Within HSE06 hybrid DFT, BiInTe in Pnma is found to have a unit cell volume (Z = 4) of 432.4 Å³ and a volume per atom of 36.03 Å³.

Within DFT (PBEsol), Mn6Te5S in R3 is found to have a unit cell volume (hexagonal axes) of 730.1 Å³ and a number of atoms in the cell of 36.

TaCoAl5 in P4/mmm was studied in optB86b-vdW, where its unit-cell volume equals 107.0 Å³ and its number of formula units Z equals 1.

HfTiTa4 in F-43m was studied in HSE06 hybrid DFT, where its volume of the conventional unit cell equals 464.7 Å³, its number of formula units Z equals 4 and its volume per atom equals 19.36 Å³.

Within rVV10, HgAt2 in Cmc2_1 is found to have a unit cell volume of 499.7 Å³, a number of atoms in the cell of 12 and a volume per atom of 41.65 Å³.

Ag2Cu2Al7In in Fmm2 was studied in PET-OMat-S (machine-learned potential), where its cell volume V (48 atoms) equals 869.7 Å³ and its volume per atom equals 18.12 Å³.

Within DFT (PBEsol), BaLaAg2Zn2 in P-3m1 is found to have a unit-cell volume (6 atoms) of 150.8 Å³.

Zr3Ru2OsB3 in Pmma was studied in r2SCAN meta-GGA, where its volume of the unit cell equals 239.6 Å³ and its number of atoms in the cell equals 18.

LaSnO in Cmcm was studied in r2SCAN meta-GGA, where its cell volume V equals 289.0 Å³, its number of atoms in the cell equals 12 and its volume per atom equals 24.08 Å³.

NaAgO in I4/mmm was studied in SevenNet-0 (machine-learned potential), where its unit cell volume equals 430.8 Å³ and its number of formula units Z equals 8.

Fe9Pt2Co in P4/mmm was studied in PET-OMat-S (machine-learned potential), where its unit cell volume equals 151.2 Å³, its number of formula units Z equals 1 and its volume per atom equals 12.60 Å³.

Within DFT (PBEsol), Ba2TiSnO6 in Pmm2 is found to have a conventional cell volume of 134.2 Å³ and a number of formula units Z of 1.

Within r2SCAN meta-GGA, LaCrGe3 in P6_3/mmc is found to have a unit cell volume (Z = 2) of 198.3 Å³ and a volume per atom of 19.83 Å³.

Within CHGNet 0.3.0 (machine-learned potential), In2PbBr2I2 in C2/m is found to have a cell volume V (Z = 2) of 555.8 Å³ and a volume per atom of 39.70 Å³.

A15 Nb3Si in Pm-3n was studied in optB88-vdW, where its conventional cell volume equals 135.3 Å³ and its number of formula units Z equals 2.

Cd3CaO4 in Cmmm was studied in MS-B86bl, where its volume of the unit cell equals 219.6 Å³ and its number of formula units Z equals 2.

TlYP2Se6 in P21 was studied in r2SCAN+rVV10, where its unit cell volume equals 518.2 Å³ and its number of atoms in the cell equals 20.

ReMn3Al2Ge2 in P-4m2 was studied in r2SCAN meta-GGA, where its conventional cell volume (Z = 1) equals 111.7 Å³.

AgMgAlF6 in P4_2/mmc was studied in r2SCAN meta-GGA, where its conventional cell volume equals 217.8 Å³, its number of atoms in the cell equals 18 and its volume per atom equals 12.10 Å³.

Within r2SCAN meta-GGA, LiAuZn2Ge in I4mm is found to have a cell volume V of 174.2 Å³ and a number of formula units Z of 2.

alpha-quartz-type GaAsO4 was studied in DFT (PBEsol), where its unit cell volume equals 248.9 Å³ and its number of atoms in the cell equals 18.

B2 MgAg in Pm-3m was studied in optB88-vdW, where its unit cell volume equals 37.58 Å³, its number of atoms in the cell equals 2 and its volume per atom equals 18.79 Å³.

Within r2SCAN meta-GGA, Gd2AuBi4 in P-4m2 is found to have a unit cell volume of 203.8 Å³ and a number of atoms in the cell of 7.

MoRhCo6 in P4/mmm was studied in PET-OMat-S (machine-learned potential), where its cell volume equals 93.08 Å³, its number of formula units Z equals 1 and its volume per atom equals 11.63 Å³.